r²SCAN run on Pd2TiHf in P21/m finished: volume of the conventional unit cell (8 atoms) = 134.2 Å³, volume per atom = 16.77 Å³